Computed values

* Au2 La1 in No. 191: GGA-PBEsol conventional cell volume (Z = 1) 69.37 Å³, volume per atom 23.12 Å³
* Os1 Ru1 Si2 in No. 123: GGA-PBEsol volume of the conventional unit cell (4 atoms) 50.08 Å³
* Co2SiO4 in Pnma: PBE0 unit-cell volume (28 atoms) 295.7 Å³
* MgAgInTe3 in Cm: vdW-DF unit cell volume (Z = 2) 441.1 Å³
* Cd2 Hg1 Se3 in No. 156: r2SCAN+D3(BJ) volume of the conventional unit cell 171.7 Å³, number of atoms in the cell 6
* Mn5 Mo1 V4 in No. 123: r²SCAN cell volume 119.2 Å³, number of formula units Z 1
* α-MoB2 in No. 191: PET-OMAD-S (machine-learned potential) volume of the unit cell 25.90 Å³, number of atoms in the cell 3, volume per atom 8.633 Å³
* Nb1 Ta3 W4 in No. 65: PET-MAD-S 1.6 (machine-learned potential) cell volume 270.1 Å³, number of formula units Z 2, volume per atom 16.88 Å³
* Mg2STe in P3m1: LDA unit cell volume (4 atoms) 109.0 Å³
* Ba1 O4 Se1 in No. 141: mBEEF unit cell volume (Z = 4) 433.4 Å³, volume per atom 18.06 Å³
* Ti6InGa in Fm-3m: r²SCAN unit cell volume 550.1 Å³, number of formula units Z 4, volume per atom 17.19 Å³
* Eu1 F3 Li1 in No. 176: HSE06 unit cell volume 117.3 Å³, number of formula units Z 2, volume per atom 11.73 Å³
* Bi5 Ga2 O12 in No. 12: r²SCAN unit-cell volume 513.0 Å³, number of formula units Z 2
* C6 V1 Zr5 in No. 12: GGA-PBEsol cell volume 288.8 Å³, number of formula units Z 2
* Al1 In3 N3 Sb1 in No. 156: rMS-RPBEl unit cell volume (8 atoms) 149.6 Å³
* H1 Sc1 Sn1 in No. 63: r²SCAN cell volume 195.5 Å³, number of atoms in the cell 12